Computed values

At the rev-vdW-DF2 level, BiSbAs2 (space group No. 160) shows a unit cell volume (hexagonal axes) of 338.9 Å³, a number of atoms in the cell of 12 and a volume per atom of 28.24 Å³.